PBE gives the zirconium titanium niobium nitride ZrTiNbN$_3$ (space group P3m1) a unit cell volume (6 atoms) of 65.54 Å³ and a volume per atom of 10.92 Å³. PET-MAD-S 1.6 (machine-learned potential) predicts that intermetallic PdCu$_4$ (space group P4$_2$/m) has a unit cell volume (Z = 4) of 245.0 Å³. EAM (force field) predicts that Ti3Mo5 (space group Cmmm) has a unit cell volume of 259.1 Å³ and a number of formula units Z of 2. r2SCAN+rVV10 predicts that the barium indium telluride Ba$_3$In$_2$Te$_4$ (space group P$\bar{3}$m1) has a unit cell volume (Z = 1) of 352.6 Å³ and a volume per atom of 39.18 Å³. MS2 gives Ga$_2$InP$_2$Sb (space group Imm2) a unit cell volume of 293.7 Å³ and a number of atoms in the cell of 12. r²SCAN predicts that intermetallic Mg$_2$ZrZn$_4$ (space group Immm) has a unit cell volume (Z = 2) of 243.7 Å³. r²SCAN predicts that Ra2SrOsO6 (space group I4/m) has a unit cell volume (Z = 2) of 323.6 Å³. PBEsol predicts that intermetallic Ag$_7$In$_3$ (space group C2/m) has a unit cell volume (Z = 2) of 360.8 Å³. PET-OMat-S (machine-learned potential) predicts that intermetallic CeNiSn (space group P6$_3$/mmc) has a unit cell volume of 132.4 Å³ and a number of atoms in the cell of 6. PBEsol gives the beryllium cadmium zinc sulfide Be$_3$Cd$_2$Zn$_2$S$_7$ (space group R3m) a unit cell volume (hexagonal axes, Z = 3) of 772.1 Å³. r²SCAN gives Na3LuO3 (space group Pm-3m) a unit cell volume (Z = 1) of 96.33 Å³. PBE predicts that ditantalum pentoxide (space group I4/mmm) has a unit cell volume of 268.1 Å³, a number of atoms in the cell of 14 and a volume per atom of 19.15 Å³. PET-OMAD-S (machine-learned potential) gives HfTiGaC (space group P-3m1) a unit cell volume of 117.4 Å³ and a number of formula units Z of 2. vdW-DF-cx gives tin(IV) oxide (space group P4$_2$/nmc) a unit cell volume of 70.29 Å³, a number of atoms in the cell of 6 and a volume per atom of 11.72 Å³. MACE-MPA-0+D3(BJ) (machine-learned potential) gives SnHf$_3$Se$_2$S$_6$ (space group C2/m) a unit cell volume of 541.7 Å³, a number of formula units Z of 2 and a volume per atom of 22.57 Å³. PBEsol gives Ba2NiAgN (space group P4/mmm) a unit cell volume of 115.2 Å³ and a number of atoms in the cell of 5. r²SCAN gives the scandium ruthenium rhodium antimonide ScRuRhSb (space group F$\bar{4}$3m) a unit cell volume of 261.6 Å³ and a number of atoms in the cell of 16. r²SCAN predicts that cubic potassium germanium fluoride has a unit cell volume (36 atoms) of 544.0 Å³ and a volume per atom of 15.11 Å³. TM gives the yttrium platinum phosphide YPtP (space group P$\bar{6}$m2) a unit cell volume of 55.78 Å³, a number of formula units Z of 1 and a volume per atom of 18.59 Å³. GFN1-xTB (tight binding) predicts that the magnesium zinc gallium oxide MgZnGa$_4$O$_8$ (space group F$\bar{4}$3m) has a unit cell volume (56 atoms) of 634.5 Å³ and a volume per atom of 11.33 Å³. PBEsol predicts that the rhodium gallium germanide Rh$_4$Ga$_3$Ge (space group P4/mmm) has a unit cell volume of 108.7 Å³, a number of formula units Z of 1 and a volume per atom of 13.59 Å³. r2SCAN+rVV10 predicts that W$_8$SiC$_3$ (space group R$\bar{3}$m) has a unit cell volume (hexagonal axes) of 475.3 Å³ and a number of formula units Z of 3. HSE06 predicts that NiLu$_2$GeF$_2$ (space group P3m1) has a unit cell volume of 100.7 Å³ and a number of atoms in the cell of 6. r²SCAN gives intermetallic WCrPt$_6$ (space group Pmm2) a unit cell volume of 120.6 Å³, a number of formula units Z of 1 and a volume per atom of 15.08 Å³. WC gives the sodium strontium tin selenide Na$_2$SrSnSe$_4$ (space group I$\bar{4}$2m) a unit cell volume of 457.3 Å³ and a number of formula units Z of 2. r²SCAN predicts that intermetallic Sc$_2$Nb (space group C2/m) has a unit cell volume (12 atoms) of 262.8 Å³ and a volume per atom of 21.90 Å³. PBEsol predicts that KRbAs$_2$F$_{12}$ (space group P$\bar{1}$) has a unit cell volume of 242.9 Å³, a number of atoms in the cell of 16 and a volume per atom of 15.18 Å³. r2SCAN+rVV10 predicts that the bismuth indium telluride BiIn$_2$Te$_3$ (space group P$\bar{3}$m1) has a unit cell volume of 190.1 Å³ and a number of atoms in the cell of 6. r²SCAN predicts that the lanthanum manganese iron arsenide La$_2$MnFe$_3$As$_4$ (space group P$\bar{4}$m2) (remark: not the ground state) has a unit cell volume (10 atoms) of 183.6 Å³. AM05 gives TiGeO4 (space group I-4m2) a unit cell volume of 134.5 Å³ and a number of atoms in the cell of 12. r²SCAN predicts that Pb$_2$Tl$_2$TeO$_6$ (space group C2/m) has a unit cell volume of 424.2 Å³ and a number of atoms in the cell of 22. r²SCAN predicts that the calcium lead fluoride CaPb$_2$F$_6$ (space group Immm) has a unit cell volume of 287.6 Å³, a number of formula units Z of 2 and a volume per atom of 15.98 Å³.